Computed values

Calculations on Ag2CdSnSTe3 (space group Cm) ([010] axis strained uniaxially by -2%) with r2SCAN+rVV10 yield a total energy per atom referenced to zero strain of 1.530 meV/atom and a uniaxial stress (tension positive) of -0.791 GPa.

Calculations on Sc4Au3Cu (space group P4/mmm) (+0.75% biaxial strain in the (001) plane) with MACE-MPA-0 (machine-learned potential) yield a total energy per atom referenced to zero strain of 0.817 meV/atom and a ⟨σ∥⟩ (tension positive) of 0.916 GPa.

With r2SCAN, we obtain for TiPdNiAl (space group P-6m2) (biaxially strained by +2% in the (10-10) plane) a total energy per atom referenced to zero strain of 9.104 meV/atom and a ⟨σ∥⟩ (tension positive) of 4.995 GPa.

With r2SCAN, we obtain for Mg2GeSiO6 (space group Cc) ([001] axis strained uniaxially by +2.4%) a total energy per atom referenced to zero strain of 3.652 meV/atom and a uniaxial stress (tension positive) of 4.917 GPa.